With DFT-r2SCAN, we obtain for IrPtP<sub>4</sub> (space group Pbca) (temperature: 300) a 4-phonon to total scattering rate ratio for heat-carrying modes (phonon BTE, r2SCAN, 300 K) of 1.8 % and a phonon mean-free-path at a normalised accumulated thermal conductivity of 0.5 at 300 K (Peierls–Boltzmann equation, r²SCAN) of 258.8 nm.